Calculated properties

Task: estimate the r2SCAN meta-GGA result for Ag6Au12Sb (space group R-3).
Answer: energy above hull 104 meV/atom, cohesive energy 3.16 eV/atom, states at Fermi level 0.28 per eV per atom, unenhanced Sommerfeld coefficient 12.5 mJ/(mol K²), density 14.83 g/cm³ and formation energy with spin-orbit coupling 0.049 eV/atom

Task: estimate the r2SCAN+U result for BaW₆O₁₈ (space group C2/m).
Answer: energy above hull 1 meV/atom, states at Fermi level 0.11 per eV per atom, unenhanced Sommerfeld coefficient 6.8 mJ/(mol K²), density 7.52 g/cm³ and states at Fermi level with spin-orbit coupling 0.14 per eV per atom

Task: estimate the r2SCAN meta-GGA result for LaCu2Si2 (space group I4/mmm).
Answer: vibrational entropy (50 K) 12.5 J/(mol K), vibrational entropy (100 K) 47.5 J/(mol K), vibrational entropy (200 K) 109.0 J/(mol K), vibrational entropy (298 K) 153.0 J/(mol K), vibrational entropy (600 K) 236.0 J/(mol K) and vibrational entropy (1000 K) 299.0 J/(mol K)

Task: estimate the r2SCAN meta-GGA result for apatite-type Ba₂La₃Si₃O₁₂F.
Answer: isochoric heat capacity (50 K) 84 J/(mol K), isochoric heat capacity (100 K) 195 J/(mol K), isochoric heat capacity (200 K) 321 J/(mol K), isochoric heat capacity (298 K) 391 J/(mol K), isochoric heat capacity (600 K) 477 J/(mol K) and isochoric heat capacity (1000 K) 504 J/(mol K)

Task: estimate the DFT (PBEsol) result for Pd₄SO₃ (space group I4̄2m).
Answer: mean linear thermal expansion coefficient at 300 K 5.331 10⁻⁶/K, mean Grüneisen parameter at 300 K 0.939, heat capacity at constant pressure at 300 K 163.36 J/(mol K) and entropy at 298.15 K 182.96 J/(mol K)

Task: estimate the PBEsol+DMFT result for Ti₄Nb₄Mo₄CoCu₃ (space group P4̄3m).
Answer: electronic heat capacity coefficient γ 59.81 mJ/(mol K²)

Task: estimate the PBEsol+DMFT result for Na₂LaRuO₆ (space group Fm3̄m).
Answer: electronic heat capacity coefficient γ 15.85 mJ/(mol K²)

Q: What does r2SCAN meta-GGA give for La4Sn2N (space group P21/m)?
A: The energy above hull is 34 meV/atom, the cohesive energy is 4.92 eV/atom, the states at Fermi level is 0.21 per eV per atom, the unenhanced Sommerfeld coefficient is 3.50 mJ/(mol K²), the density is 6.05 g/cm³ and the formation energy with spin-orbit coupling is -1.065 eV/atom.

Task: estimate the r2SCAN meta-GGA result for Ti2Ta5Nb (space group I4/mmm).
Answer: energy above hull 61 meV/atom, cohesive energy 6.89 eV/atom, states at Fermi level 1.35 per eV per atom, unenhanced Sommerfeld coefficient 25.52 mJ/(mol K²), density 12.74 g/cm³ and formation energy with spin-orbit coupling 0.048 eV/atom

Task: estimate the r2SCAN meta-GGA result for Ba₂Ag₆ZnSn (space group R3̄m).
Answer: energy above hull 81 meV/atom, cohesive energy 2.81 eV/atom, states at Fermi level 0.33 per eV per atom, unenhanced Sommerfeld coefficient 7.7 mJ/(mol K²), density 7.07 g/cm³ and formation energy with spin-orbit coupling -0.211 eV/atom

Q: What does r2SCAN+rVV10 give for K3Ce3CrS8 (space group R-3m)?
A: The energy above hull is 68 meV/atom, the cohesive energy is 4.79 eV/atom, the states at Fermi level is 0.87 per eV per atom, the unenhanced Sommerfeld coefficient is 30.7 mJ/(mol K²) and the density is 3.41 g/cm³.

Task: estimate the PBEsol+DMFT at 600 K with a fixed double counting result for CaCoSi₂ (space group Cmcm) (double counting: fixed, bands: pbesol, kelvin: 600).
Answer: magnetic ions' share of the states at the poorer edge of the gap by DMFT, taken as 0 if there is no gap or a wide band sets it 0.00 % and electronic heat capacity coefficient by DMFT 6.16 mJ/(mol K²)